{"compound": "LiMgMn3O8Zn", "space_group": "R3m, No. 160", "method": "PBEsol", "remark": "another spin order may be lower", "total spin moment per formula unit [μB]": 8.00}
{"compound": "eta-TiNi3", "space_group": "P63/mmc", "method": "r2SCAN", "total magnetic moment per formula unit [μB]": 0.00}
{"compound": "LaAl2Ge2", "space_group": "P-3m1", "method": "r2SCAN+rVV10", "magnetic moment [μB per formula unit]": 0.00}
{"compound": "Li3Ca2PN4", "space_group": "C2/m", "method": "r2SCAN", "net magnetic moment [μB per formula unit]": 0.00}
{"compound": "I6InMnSnTl", "space_group": "R3, No. 146", "method": "HSE06", "remark": "another spin order may be lower", "magnetic moment per formula unit [μB]": 5.0}
{"compound": "CuRa", "space_group": "P63/mmc, No. 194", "method": "r2SCAN", "total magnetic moment [μB per formula unit]": 0.00}
{"compound": "Al2I3Li4SbTe2", "space_group": "P-4m2, No. 115", "method": "r2SCAN+rVV10", "magnetic moment per formula unit [μB]": 0.00}
{"compound": "CsO6U2", "space_group": "Imma, No. 74", "method": "r2SCAN+U", "net moment per formula unit [μB]": 0.00}
{"compound": "Cl4GaMoO", "space_group": "C2, No. 5", "method": "LDA", "remark": "another spin order may be lower", "net moment [μB/formula unit]": 0.99}
{"compound": "Ni3Pt4", "space_group": "R3, No. 146", "method": "r2SCAN", "magnetic moment per formula unit [μB]": 4.18}
{"compound": "Ca4Fe14O25", "space_group": "R32, No. 155", "method": "r2SCAN+U", "net magnetic moment per f.u. [μ_B]": 20.00}
{"compound": "P2S6SbTl", "space_group": "P21, No. 4", "method": "r2SCAN+rVV10", "total spin moment per formula unit [μB]": 0.00}
{"compound": "WTi3O8", "space_group": "C2/m", "method": "SCAN", "remark": "other calculations of this phase find no net moment", "magnetic moment [μB/formula unit]": 1.88}
{"compound": "MgSnI4", "space_group": "P3m1", "method": "r2SCAN+rVV10", "net magnetic moment [μB per formula unit]": 0.00}
{"compound": "AgCs5O2Te", "space_group": "P4/mmm, No. 123", "method": "r2SCAN", "net moment [μB/formula unit]": 0.00}
{"compound": "AgAsO6Te", "space_group": "P-31c, No. 163", "method": "r2SCAN", "net moment per formula unit [μB]": 0.00}